DFT results

PdCu₃(100)/Mg(101̄0) interface / r²SCAN+rVV10 / work of interfacial separation: 3.03 J/m2 / minimum distance across the interface d_min: 2.49 Å / interfacial contact potential: 1.36 eV
C2/c Y2SiO5(11-1) on I4/mcm SrS2(100) / r²SCAN+rVV10 / work of interfacial separation: 1.12 J/m2 / minimum distance across the interface d_min: 2.39 Å / interfacial dipole shift: -1.01 eV
GeSb₂Te₄(0001)/YVO₄(100) interface / r²SCAN+rVV10 / work of interfacial separation: 0.313 J/m2 / minimum distance across the interface d_min: 3.13 Å / interfacial dipole shift: -0.227 eV
TaGe₂(101̄0)/orthorhombic BaTiO₃(010) interface / r²SCAN+rVV10 (remark: this method failed a lab check: work of separation) / work of interfacial separation: 1.91 J/m2
Cu(100)/Ga₂AsP(001) [zincblende (100)] interface, lattice match 4 / r²SCAN+rVV10 (remark: this method failed a lab check: work of separation) / work of interfacial separation: 1.80 J/m2
Cu₂ZnGeTe₄(001)/ZnRh₂O₄(100) interface / r²SCAN+rVV10 / work of interfacial separation: 2.13 J/m2 / minimum distance across the interface d_min: 1.75 Å
Rh(001)–ZnWO₄(010) interface / r²SCAN+rVV10 (remark: this method failed a lab check: a work of adhesion's change between two substrates) / work of separation (WoS): 1.25 J/m2 / min(W_sep, 2γ_metal): 1.25 J/m2 / θc: 126 degrees
SiGe(110)/BP(110) interface / r²SCAN+rVV10 / work of interfacial separation: 2.45 J/m2 / minimum distance across the interface d_min: 1.99 Å / interfacial dipole shift: -0.560 eV